SrVRh2 [P4/mmm]
functional: r2SCAN meta-GGA
energy above hull: 149 meV/atom
cohesive energy: 4.54 eV/atom
states at Fermi level: 0.51 per eV per atom
unenhanced Sommerfeld coefficient: 4.80 mJ/(mol K²)
density: 8.06 g/cm³

cubic Al<sub>13</sub>Cr<sub>4</sub>Si<sub>4</sub> [F-43m]
functional: r2SCAN meta-GGA
vibrational entropy (50 K): 15 J/(mol K)
vibrational entropy (100 K): 92 J/(mol K)
vibrational entropy (200 K): 298 J/(mol K)
vibrational entropy (298 K): 464 J/(mol K)
vibrational entropy (600 K): 802 J/(mol K)
vibrational entropy (1000 K): 1063 J/(mol K)